The (001) surface of La2Ni3Si2 [C2/m] (5.9 Å film) was studied in PBEsol+DMFT, where its electronic specific heat coefficient equals 11.571 mJ/(mol K²).
YHf3N5 [#63] was studied in PET-MAD, harmonic, at constant volume, on a structure that the potential relaxed and DFT didn't, where its harmonic heat capacity at 298 K by a learned potential equals 173.7 J/(mol K).
Within DFT-r2SCAN, YHfB4 [#191] is found to have a ΔE_hull of 0.0 meV atom⁻¹, a cohesive energy per atom of 6.74 eV atom⁻¹, an electronic density of states at the Fermi level N(E_F) of 0.21 per eV per atom, a Sommerfeld constant without mass enhancement of 2.94 mJ/(mol K²), a ρ of 7.88 g/cm^3 and a ΔH_f (incl. SOC) of -0.861 eV atom⁻¹.
Within DFT-r2SCAN, ScCo4Sb2 [#136] is found to have a ΔE_hull of 209 meV atom⁻¹, a cohesive energy per atom of 4.14 eV atom⁻¹, an electronic density of states at the Fermi level N(E_F) of 0.50 per eV per atom, a Sommerfeld constant without mass enhancement of 8.26 mJ/(mol K²), a ρ of 7.94 g/cm^3 and a ΔH_f (incl. SOC) of -0.136 eV atom⁻¹.
Ti2FeCoNi2GaAl [Pmm2] was studied in PBEsol+DMFT, where its electronic specific heat coefficient equals 24.720 mJ/(mol K²).
Within DFT-r2SCAN, ordered AuIn0.5Ga1.5 [#2] is found to have a ΔE_hull of 101 meV atom⁻¹, a cohesive energy per atom of 3.11 eV atom⁻¹, an electronic density of states at the Fermi level N(E_F) of 0.32 per eV per atom, a Sommerfeld constant without mass enhancement of 2.25 mJ/(mol K²), a ρ of 10.24 g/cm^3 and a ΔH_f (incl. SOC) of -0.160 eV atom⁻¹.
Within DFT-r2SCAN, Ni4RuGa5 [#123] is found to have a ΔE_hull of 45 meV atom⁻¹, a cohesive energy per atom of 4.27 eV atom⁻¹, an electronic density of states at the Fermi level N(E_F) of 0.44 per eV per atom, a Sommerfeld constant without mass enhancement of 10.4 mJ/(mol K²) and a ρ of 9.26 g/cm^3.
Within DFT-r2SCAN, SrZrPt [P4/nmm] is found to have a ΔE_hull of 25 meV atom⁻¹, a cohesive energy per atom of 5.17 eV atom⁻¹, an electronic density of states at the Fermi level N(E_F) of 0.78 per eV per atom, a Sommerfeld constant without mass enhancement of 5.49 mJ/(mol K²), a ρ of 7.51 g/cm^3 and a ΔH_f (incl. SOC) of -0.783 eV atom⁻¹.
Within r2SCAN+rVV10, NiCrSe4 [C2/m] is found to have a ΔE_hull of 51 meV atom⁻¹, a cohesive energy per atom of 3.71 eV atom⁻¹, an electronic density of states at the Fermi level N(E_F) of 0.38 per eV per atom, a Sommerfeld constant without mass enhancement of 5.40 mJ/(mol K²) and a ρ of 6.04 g/cm^3.
Within DFT-r2SCAN, Ba3TeO6 [#148] is found to have a vibrational contribution to the entropy at 50 K of 30 J/(mol K), a vibrational contribution to the entropy at 100 K of 87 J/(mol K), a vibrational contribution to the entropy at 200 K of 185 J/(mol K), a vibrational contribution to the entropy at 298 K of 261 J/(mol K), a vibrational contribution to the entropy at 600 K of 418 J/(mol K) and a vibrational contribution to the entropy at 1000 K of 541 J/(mol K).
Within DFT-r2SCAN, La2AgZn16 [#160] is found to have a ΔE_hull of 1 meV atom⁻¹, a cohesive energy per atom of 2.09 eV atom⁻¹, an electronic density of states at the Fermi level N(E_F) of 0.30 per eV per atom, a Sommerfeld constant without mass enhancement of 13.5 mJ/(mol K²) and a ρ of 7.60 g/cm^3.
Within r2SCAN+rVV10, harmonic, at constant volume, Ag16BiGa8Al7Te32 [#82] is found to have a harmonic heat capacity at 298 K by r2SCAN of 1530 J/(mol K).
Within DFT (LDA), SrO [#194] (started as P63/mmc) is found to have a lowest Γ-point phonon frequency excluding acoustic modes (imaginary reported as negative) of 124.9 cm⁻¹, an average linear CTE at 300 K of 8.574 ppm/°C, an in-plane (⊥ c) coefficient of linear thermal expansion at 300 K of 6.912 ppm/°C, a CTE ∥ c at 300 K of 11.90 ppm/°C, a macroscopic Grüneisen parameter at 300 K of 1.138 and a heat capacity C_p at 300 K of 44.30 J/(mol K). Experimentally, SrO (B1, Fm-3m) has a heat capacity of 45.4 J/(mol K) (298 K). Experimentally, SrO (Fm-3m) has a linear thermal expansion coefficient of 13.3 10⁻⁶/K (273 to 1473 K). Experimentally, SrO (NaCl type, Fm-3m) has a linear thermal expansion coefficient of 13.7 10⁻⁶/K (mean coefficient on heating, labelled alpha-1000) and a linear thermal expansion coefficient of 13.5 10⁻⁶/K. Experimentally, SrO (rock salt, Fm-3m) has a Grüneisen parameter of 1.743 (298 K, thermodynamic, from expansion, bulk modulus and heat capacity).
Within PBEsol+DMFT, CoPd2PtNi8B4 [#8] is found to have an electronic specific heat coefficient of 43.20 mJ/(mol K²).
K3NaU2S6 [C2/m] was studied in r2SCAN+rVV10, where its ΔE_hull equals 0.0 meV atom⁻¹, its cohesive energy per atom equals 4.61 eV atom⁻¹, its electronic density of states at the Fermi level N(E_F) equals 0.16 per eV per atom, its Sommerfeld constant without mass enhancement equals 4.4 mJ/(mol K²), its ρ equals 4.28 g/cm^3 and its ΔH_f (incl. SOC) equals -1.748 eV atom⁻¹.
EuI2 [#62] was studied in r2SCAN+rVV10, where its constant-volume heat capacity at 50 K equals 51.0 J/(mol K), its constant-volume heat capacity at 100 K equals 67.2 J/(mol K), its constant-volume heat capacity at 200 K equals 72.9 J/(mol K), its constant-volume heat capacity at 298 K equals 73.8 J/(mol K), its constant-volume heat capacity at 600 K equals 74.7 J/(mol K) and its constant-volume heat capacity at 1000 K equals 74.7 J/(mol K).
ZrTa3Ni2 [Fmm2] was studied in DFT-r2SCAN, where its ΔE_hull equals 56 meV atom⁻¹, its cohesive energy per atom equals 6.70 eV atom⁻¹, its electronic density of states at the Fermi level N(E_F) equals 0.99 per eV per atom, its Sommerfeld constant without mass enhancement equals 14.04 mJ/(mol K²), its ρ equals 12.97 g/cm^3 and its ΔH_f (incl. SOC) equals -0.231 eV atom⁻¹.
Within r2SCAN, harmonic, CoRu3 [P63/mmc] is found to have a ratio of upper to lower edge energy of the lowest-energy phonon gap with the r2SCAN meta-GGA (taken as 1 if gapless) of 1, a r2SCAN-calculated energy of zero-point motion of 36.5 meV atom⁻¹ and a S_vib(298 K, r2SCAN) of 112.4 J/(mol K).
amorphous Si84Al10B6 oxide was studied in r2SCAN+rVV10 (remark: a learned potential made the glass), where its vibrational entropy at 300 K equals 1.70 k_B per atom and its zero-point energy per atom equals 105 meV atom⁻¹.
Within r2SCAN+rVV10, InTeBr [#14] is found to have a constant-volume heat capacity at 50 K of 41.1 J/(mol K), a constant-volume heat capacity at 100 K of 60.3 J/(mol K), a constant-volume heat capacity at 200 K of 70.5 J/(mol K), a constant-volume heat capacity at 298 K of 72.6 J/(mol K), a constant-volume heat capacity at 600 K of 74.4 J/(mol K) and a constant-volume heat capacity at 1000 K of 74.7 J/(mol K).
Within DFT-PBEsol, GaAl3P3As [Pm] is found to have a lowest Γ-point phonon frequency excluding acoustic modes (imaginary reported as negative) of 77.17 cm⁻¹, an average linear CTE at 300 K of 3.907 ppm/°C, a macroscopic Grüneisen parameter at 300 K of 0.573, a heat capacity C_p at 300 K of 170.88 J/(mol K) and an absolute entropy at 298.15 K of 190.88 J/(mol K).
YRh2Al2 [#69] was studied in PBEsol+DMFT, where its electronic specific heat coefficient equals 6.000 mJ/(mol K²).
ordered Hf1.5Ti0.5Sb [#71] was studied in DFT-r2SCAN, where its ΔE_hull equals 4 meV atom⁻¹, its cohesive energy per atom equals 5.36 eV atom⁻¹, its electronic density of states at the Fermi level N(E_F) equals 0.36 per eV per atom, its Sommerfeld constant without mass enhancement equals 2.55 mJ/(mol K²), its ρ equals 10.88 g/cm^3 and its ΔH_f (incl. SOC) equals -0.554 eV atom⁻¹.
Within PBEsol+DMFT, Fe3Si2 [#166] (-0.75% biaxial strain in the (0001) plane) is found to have an electronic specific heat coefficient of 56.15 mJ/(mol K²).
CrC4 [Pnnm] (on the lattice of CrB4) was studied in PBEsol+DMFT, where its electronic specific heat coefficient equals 5.785 mJ/(mol K²).
Mg3ZrAg2 [#123] was studied in DFT-r2SCAN, where its ΔE_hull equals 35 meV atom⁻¹, its cohesive energy per atom equals 2.88 eV atom⁻¹, its electronic density of states at the Fermi level N(E_F) equals 0.43 per eV per atom, its Sommerfeld constant without mass enhancement equals 6.06 mJ/(mol K²) and its ρ equals 5.38 g/cm^3.
Within DFT-r2SCAN, Y5PS5 [#12] is found to have a ΔE_hull of 0.0 meV atom⁻¹, a cohesive energy per atom of 5.83 eV atom⁻¹, an electronic density of states at the Fermi level N(E_F) of 0.27 per eV per atom, a Sommerfeld constant without mass enhancement of 6.9 mJ/(mol K²) and a ρ of 4.11 g/cm^3.
Within DFT-r2SCAN, Ca5Ge2P6 [#55] is found to have a vibrational contribution to the entropy at 50 K of 23 J/(mol K), a vibrational contribution to the entropy at 100 K of 103 J/(mol K), a vibrational contribution to the entropy at 200 K of 259 J/(mol K), a vibrational contribution to the entropy at 298 K of 372 J/(mol K), a vibrational contribution to the entropy at 600 K of 588 J/(mol K) and a vibrational contribution to the entropy at 1000 K of 751 J/(mol K).
Within DFT-r2SCAN, Ti3SnB [#194] is found to have a ΔE_hull of 39 meV atom⁻¹, a cohesive energy per atom of 5.25 eV atom⁻¹, an electronic density of states at the Fermi level N(E_F) of 0.43 per eV per atom, a Sommerfeld constant without mass enhancement of 5.10 mJ/(mol K²), a ρ of 5.83 g/cm^3 and a ΔH_f (incl. SOC) of -0.551 eV atom⁻¹.
Within DFT-r2SCAN, NiZr2Se4 [#8] is found to have a ΔE_hull of 27 meV atom⁻¹, a cohesive energy per atom of 5.06 eV atom⁻¹, an electronic density of states at the Fermi level N(E_F) of 0.04 per eV per atom, a Sommerfeld constant without mass enhancement of 0.56 mJ/(mol K²) and a ρ of 6.02 g/cm^3.
Within DFT-r2SCAN, PtSe2 [#227] is found to have a lowest Γ-point phonon frequency excluding acoustic modes (imaginary reported as negative) of 72.72 cm⁻¹, an average linear CTE at 300 K of 4.765 ppm/°C, a macroscopic Grüneisen parameter at 300 K of 0.429, a heat capacity C_p at 300 K of 70.74 J/(mol K) and an absolute entropy at 298.15 K of 101.16 J/(mol K). When PtSe2 (Cd(OH)2 type, P-3m1) is measured, the linear thermal expansion coefficient is 20 10⁻⁶/K (powder, along c, 293 to 556 K, high-temperature X-ray diffraction).
CuGaSeS [#24] was studied in DFT-r2SCAN, where its constant-volume heat capacity at 50 K equals 28.8 J/(mol K), its constant-volume heat capacity at 100 K equals 58.4 J/(mol K), its constant-volume heat capacity at 200 K equals 84.4 J/(mol K), its constant-volume heat capacity at 298 K equals 92.0 J/(mol K), its constant-volume heat capacity at 600 K equals 97.6 J/(mol K) and its constant-volume heat capacity at 1000 K equals 99.2 J/(mol K).